{"compound": "Ni₃Ir", "space_group": "Cmmm", "method": "r²SCAN", "plasma frequency [eV]": 6.15, "rms Fermi velocity [×10⁵ m/s]": 4.13, "resistivity times mean free path [×10⁻¹⁶ Ω m²]": 6.19, "lowest plasma frequency [eV]": 5.48, "highest plasma frequency [eV]": 7.16, "resistivity times mean free path along best axis [×10⁻¹⁶ Ω m²]": 4.76}
{"compound": "Ba₃Mg₂Cu₂As₄", "space_group": "P3̄m1", "method": "SevenNet-l3i5 (machine-learned potential)", "bulk modulus [GPa]": 49}
{"compound": "ZrInGa₂", "space_group": "I4̄m2", "method": "r²SCAN", "resistivity from phonons at 300 K (in the basal plane) [μΩ cm]": 11.67, "resistivity from phonons at 300 K (along c) [μΩ cm]": 13.06, "electron-phonon coupling constant λ": 0.257, "electrons' mean free path at 300 K [nm]": 14.42}
{"compound": "WTe₂ (001) (Pmn2₁) grown on PbF₄ (001) (I4/mmm)", "method": "r2SCAN+rVV10", "shortest distance across [Å]": 2.78, "interface dipole [eV]": -3.72}
{"compound": "CaZnSbF", "space_group": "P4/nmm", "system": "(100) surface, ending in CaZnSbF over CaZnSbF, from the bulk band edges", "method": "HSE", "surface ionization energy [eV]": 3.7}
{"compound": "CaFe₂Si₂", "space_group": "I4/mmm", "system": "(001) surface plane, outermost layer Si, subsurface 2 Fe and, on the other side, outermost layer Ca, subsurface Si", "method": "r²SCAN", "mean surface energy [J/m²]": 1.49, "mean tensile surface stress averaged over directions [N/m]": 0.6}
{"compound": "ScTiAuGa", "space_group": "P4mm", "system": "on the lattice of ScTiIrGa", "method": "GGA-PBEsol", "density of states within about 0.2 eV of the Fermi level [states/eV per atom]": 0.882, "mean Fermi velocity [10⁵ m/s]": 2.929, "Drude plasma energy (mean over directions) [eV]": 3.962, "Drude plasma energy (in the basal plane) [eV]": 4.267, "Drude plasma energy (along c) [eV]": 3.268, "resistivity times mean free path, ρλ (mean over directions) [10⁻¹⁶ Ω m²]": 11.41}
{"compound": "BaBeGeO₄", "space_group": "Cm", "method": "MGGAC", "mean electron effective mass [m_e]": 0.49}
{"compound": "Ti₃Mo₂Ir", "space_group": "Cmmm", "method": "r²SCAN", "field gradient Vzz (Mo) [×10²¹ V/m²]": -0.65, "quadrupole coupling size (Mo) [MHz]": 0.347, "highest NQR line (Mo) [MHz]": 0.102}
{"compound": "PtInF₆", "space_group": "P1̄", "method": "r²SCAN", "elastic constant (C11) [GPa]": 43.3, "elastic constant (C12) [GPa]": 15.8, "elastic constant (C13) [GPa]": 26.5, "elastic constant (C22) [GPa]": 49.8, "elastic constant (C23) [GPa]": 38.1, "elastic constant (C33) [GPa]": 71.6}
{"compound": "Ba₃Al₂N₄", "space_group": "C2/c", "method": "r²SCAN", "electrons per atom (filled shells, Ba 5p)": 5.9, "band centre from the valence band top (filled shells, Ba 5p) [eV]": -12.50, "electrons per atom (filled shells, Al 3p)": 1.0, "band centre from the valence band top (filled shells, Al 3p) [eV]": -2.64, "electrons per atom (filled shells, N 2p)": 4.6, "band centre from the valence band top (filled shells, N 2p) [eV]": -1.60}
{"compound": "HoSCl", "space_group": "Pmmn", "method": "r2SCAN+rVV10 shifted to the HSE06 gap", "refractive index at long wavelengths": 2.09, "electronic permittivity": 4.38, "refractive index at 589 nm": 2.17, "birefringence at long wavelengths": 0.176, "birefringence at 589 nm": 0.220, "Abbe number": 20}
{"compound": "Cu2AgAl", "space_group": "Pmmn", "method": "r²SCAN", "reflectance (450 nm) [%]": 30, "reflectance (550 nm) [%]": 74, "reflectance (633 nm) [%]": 86, "reflectance (650 nm) [%]": 87}
{"compound": "Li₂ZnSiSe₄", "space_group": "I4̄", "system": "on the lattice of Li2CdSiSe4", "method": "r2SCAN50", "theoretical smallest direct gap [eV]": 6.160}
{"compound": "Zr₃Ir", "space_group": "Cmcm", "method": "r²SCAN", "states at the Fermi level per eV per atom of its element (Zr 4d)": 1.15, "states at the Fermi level per eV per atom of its element (Ir 5d)": 0.36}
{"compound": "Hf₂VPtN", "space_group": "P4/mmm", "method": "r²SCAN", "interband ε2 (0.5 eV)": 46, "interband ε2 (0.75 eV)": 30, "interband ε2 (1 eV)": 26, "interband ε2 (1.25 eV)": 21, "interband ε2 (1.5 eV)": 20, "interband ε2 (2 eV)": 20}
{"compound": "Fe8InGaAl6", "space_group": "Fmmm", "method": "PET-OMat-S (machine-learned potential)", "volume [Å³/atom]": 12}
{"compound": "Ti₅Si₄ (001) (P4₁2₁2) grown on RuSb₂ (101) (Pnnm)", "method": "r2SCAN+rVV10", "shortest distance across [Å]": 2.37, "interface dipole [eV]": -1.26}
{"compound": "Cu₂GeS₃", "space_group": "Imm2", "system": "C dopant on a S site (next to 2 Cu and 2 Ge), 1 in 15", "method": "HSE", "density of states within about 0.4 eV of the Fermi level [states/eV per atom]": 0.203}
{"compound": "cubic K₂TeBr₆", "method": "GW (G0W0 from r2SCAN)", "theoretical smallest direct gap [eV]": 3.772}
{"compound": "YAl₆Si₁₈O₂N₃₀", "space_group": "P1", "method": "HSE", "theoretical least direct gap [eV]": 1.10}
{"compound": "ZrInSeS", "space_group": "R3m", "method": "r2SCAN-L", "volume [Å³/atom]": 25}
{"compound": "RbLiHfS3", "space_group": "Cmcm", "system": "Rb on Li's site", "method": "r2SCAN with HSE06 band edges", "remark": "further charges may be stable", "transition level above valence band (+2/0) [eV]": 1.02, "transition level below conduction band (+2/0) [eV]": 1.49}
{"compound": "Fm-3m LaH2(111) on P6322 Ni3N(0001)", "method": "r2SCAN+rVV10", "work of separation [J/m²]": 2.79, "shortest distance across [Å]": 1.59, "contact potential [eV]": -2.66}
{"compound": "YNbO₄", "space_group": "P2/c", "method": "r²SCAN", "elastic constant (C44) [GPa]": 62.2, "elastic constant (C55) [GPa]": 59.6, "elastic constant (C66) [GPa]": 65.3, "elastic constant (C15) [GPa]": 21.1, "elastic constant (C25) [GPa]": 4.6, "elastic constant (C35) [GPa]": -1.0}
{"compound": "rock-salt SrPo", "system": "holes in the valence band", "method": "HSE06 + SOC", "Seebeck coefficient at 900 K (doping 1e+18 per cm³) [μV/K]": 558, "Seebeck coefficient at 900 K (doping 1e+19 per cm³) [μV/K]": 362, "Seebeck coefficient at 900 K (doping 1e+20 per cm³) [μV/K]": 178, "Seebeck coefficient at 900 K (doping 1e+21 per cm³) [μV/K]": 63}
{"compound": "FrAgPuS₃", "space_group": "Cmcm", "method": "r2SCAN+rVV10", "sizes of spin moments (with spin-orbit coupling, Pu) [μB]": 3.91, "net spin moment (with spin-orbit coupling) [μB per formula unit]": 3.86}
{"compound": "Pb₆S₅Te", "space_group": "C2/m", "method": "evGW@r2SCAN", "theoretical band gap [eV]": 0.8}
{"compound": "CuAsCl", "space_group": "R3̄m", "method": "r2SCAN+rVV10", "electrons per atom (filled shells, Cu 3d)": 9.7, "band centre from the valence band top (filled shells, Cu 3d) [eV]": -1.83, "electrons per atom (filled shells, As 4s)": 1.7, "band centre from the valence band top (filled shells, As 4s) [eV]": -11.79, "electrons per atom (filled shells, As 4p)": 3.3, "electrons per atom (filled shells, Cl 3p)": 5.6}
{"compound": "K₂CeBr₂Cl₄", "space_group": "C2/m", "method": "r2SCAN+rVV10", "quadrupole coupling size (Cl) [MHz]": 4.34, "highest NQR line (Cl) [MHz]": 2.20}
{"compound": "Fr₂NaAcI₆", "space_group": "Fm3̄m", "method": "r2SCAN+rVV10", "volume [Å³/atom]": 49}
{"compound": "GdAuPb", "space_group": "F-43m", "method": "r²SCAN", "log moment slope with log volume": 0.03, "hydrostatic bulk modulus [GPa]": 77.5}